Computed values

Q: What does HSE06 give for the Sc-Ni-In compound Sc2NiIn (P4/mmm)?
A: The minimum optical phonon frequency ω_min at the Γ point (imaginary modes negative) is 97.74 cm⁻¹.

Task: estimate the PBEsol result for Mn6AlGaN2 (Fm-3m).
Answer: minimum optical phonon frequency ω_min at the Γ point (imaginary modes negative) 133.1 cm⁻¹